DFT results

## Rb2SrBeH6 [No. 12]
r²SCAN results
magnetization M: 0.00 μB/atom